Co2Pt (space group P-3m1) by MACE-MPA-0 (machine-learned potential) => cell volume V (3 atoms) 38.86 Å³